DFT results

According to DFT-r2SCAN, Rb2Hg(HF2)F4 (C2/m) has a formation energy of -2.1 eV/atom.

According to r2SCAN with HSE06 band edges, F on the O site in beta-TeO3 (remark: further charges may be stable) has a transition level above valence band (+1/0) of 2.88 eV and a transition level below conduction band (+1/0) of 0.05 eV.

At the r2SCAN+rVV10 level, HgInGaSe4 (I-4) shows a distance to the next valence band of 0.00 eV.

According to EAM (force field), Pt3Ag2 (I4/mmm) has an elastic constant C44 of 53.55 GPa, a Poisson's ratio (Hill average) of 0.359, a longitudinal speed of sound in a polycrystal of 3.578 km/s, a transverse speed of sound in a polycrystal of 1.679 km/s and an elastic Debye temperature of 224.9 K.